Calculated properties

r2SCAN+U run on Cu2HfO3 [P63cm] finished: volume of the unit cell = 324.0 Å³, number of formula units Z = 4
MACE-MPA-0 (machine-learned potential) run on monoclinic copper gallium ditelluride (CuGaTe₂) [C2/m] finished: volume of the unit cell = 185.3 Å³, number of formula units Z = 2
LDA run on monoclinic Ba1 O6 Sn3 Sr2 [C2] finished: volume of the unit cell (24 atoms) = 402.2 Å³
r2SCAN run on TbIrIn [P-62m] finished: volume of the unit cell = 191.3 Å³, number of atoms in the cell = 9
PET-MAD-S 1.6 (machine-learned potential) run on Tl2InH3F6 [C2/m] finished: volume of the unit cell (24 atoms) = 458.0 Å³
optB86b-vdW run on WI2F6 [Cmmm] finished: volume of the unit cell (18 atoms) = 372.8 Å³
r2SCAN run on monoclinic La1 N4 Sc1 Sr3 [P2₁/c] finished: volume of the unit cell (Z = 4) = 693.0 Å³
LDA run on monoclinic Cd2 Sn2 Sr1 [P2₁/m] finished: volume of the unit cell (Z = 2) = 261.8 Å³
Stillinger-Weber (force field) run on tetragonal Cd1 Hg1 Se2 [P4̄m2] finished: volume of the unit cell = 111.7 Å³, number of atoms in the cell = 4, volume per atom = 27.91 Å³
PBEsol run on tetragonal Mg5 S1 Te4 [I4̄m2] finished: volume of the unit cell = 616.3 Å³, number of formula units Z = 2
r2SCAN run on tetragonal Au2 Cd1 O4 [I4₁/a] finished: volume of the unit cell (Z = 4) = 356.2 Å³, volume per atom = 12.72 Å³
PET-MAD-S 1.6 (machine-learned potential) run on rhombohedral Au1 Cu2 Sc4 Zn1 [R3̄m] finished: volume of the unit cell (hexagonal axes, Z = 3) = 434.6 Å³, volume per atom = 18.11 Å³
r2SCAN run on monoclinic Ge1 Ni3 Sc2 Sn1 [Pm] finished: volume of the unit cell (14 atoms) = 220.8 Å³
MACE-MPA-0 (machine-learned potential) run on tetragonal Al2 Cu1 Ru1 [P4/mmm] finished: volume of the unit cell = 53.66 Å³, number of atoms in the cell = 4
r2SCAN+U run on monoclinic Cu1 O1 Tl1 [C2/c] finished: volume of the unit cell = 936.5 Å³, number of formula units Z = 16
PBE run on orthorhombic Al12 Ba5 [Immm] finished: volume of the unit cell (Z = 2) = 984.0 Å³, volume per atom = 28.94 Å³
r2SCAN+rVV10 run on monoclinic Ge2 S1 Se1 [P2₁/m] finished: volume of the unit cell (8 atoms) = 178.9 Å³
r2SCAN+rVV10 run on triclinic C₂₄H₃₂FeN₈O₄ [P1̄] finished: volume of the unit cell = 652.7 Å³, number of atoms in the cell = 69, volume per atom = 9.460 Å³
PBEsol run on monoclinic Ca1 Cs2 Se4 Zn2 [C2/m] finished: volume of the unit cell = 515.7 Å³, number of formula units Z = 2
MACE-MPA-0 (machine-learned potential) run on tetragonal Cs3 Cu2 I1 [P4/mmm] finished: volume of the unit cell = 273.4 Å³, number of atoms in the cell = 6
r2SCAN-L run on orthorhombic zinc orthosilicate (Zn₂SiO₄) [Cmmm] finished: volume of the unit cell (Z = 2) = 135.9 Å³, volume per atom = 9.709 Å³
HSE06 run on trigonal Ag2 Mg1 Ni3 [P3̄m1] finished: volume of the unit cell (6 atoms) = 82.68 Å³
r2SCAN run on KNi2S3 [R-3m] finished: volume of the unit cell (hexagonal axes) = 729.0 Å³, number of formula units Z = 6
PET-MAD-S 1.6 (machine-learned potential) run on orthorhombic bismuth antimonate (BiSbO₄) [Cmmm] finished: volume of the unit cell = 171.9 Å³, number of atoms in the cell = 12